Calculated properties

When RbLiS [P4/nmm] is calculated with PET-MAD-S 1.6 (machine-learned potential), the volume of the unit cell (6 atoms) is 141.2 Å³.
We ran r2SCAN meta-GGA on Sc2SiGe [Pm] and found that its unit cell volume is 74.39 Å³ and its number of formula units Z is 1.